{"compound": "NaSnTe3Y", "space_group": "Imm2", "system": "temperature: 300", "method": "derived from AMSET without the carriers' screening of phonons (r²SCAN's bands fitted to HSE06's, with spin-orbit coupling), and from the phonons' Boltzmann equation (r²SCAN+rVV10)", "peak figure of merit with holes at 600 K for the lattice scaled from 300 K": 0.56}